First-principles data

- CuSn4 in Ccce: CHGNet 0.3.0 (machine-learned potential) unit-cell volume (Z = 4) 495.1 Å³
- NbFe in Pm-3m: PBEsol unit-cell volume (2 atoms) 27.84 Å³, volume per atom 13.92 Å³
- CsZnP in P-6m2: PBEsol unit-cell volume 81.99 Å³, number of formula units Z 1
- olivine Mn2GeS4: r2SCAN unit-cell volume (28 atoms) 566.7 Å³
- SrTa2N4 in P2_1/c: HSE06 unit-cell volume (56 atoms) 970.5 Å³
- TaCoGe in P4/nmm: PBEsol unit-cell volume 82.90 Å³, number of atoms in the cell 6
- NaInO2 in R-3m: LAK unit-cell volume (hexagonal axes, 12 atoms) 187.3 Å³
- MgCdZnS3 in P3m1: r2SCAN unit-cell volume 134.8 Å³, number of formula units Z 1, volume per atom 22.46 Å³
- MgCeNi2P2 in P-3m1: OFR2 unit-cell volume (Z = 1) 91.72 Å³
- Cd2La2Sb2N in I4/mmm: PET-OMAD-S (machine-learned potential) unit-cell volume 346.6 Å³, number of formula units Z 2, volume per atom 24.76 Å³
- C3H7NO2S in P212121: rVV10 unit-cell volume (56 atoms) 526.4 Å³
- MgIrGa in I4mm: r2SCAN unit-cell volume 90.78 Å³, number of formula units Z 2, volume per atom 15.13 Å³